Experimentally, EuS (Fm-3m) has a zone-centre TO phonon of 178 cm⁻¹ (300 K).
Task: estimate the r2SCAN result for rock-salt EuS.
Answer: zone-center transverse-optic mode frequency ωTO 196 cm^-1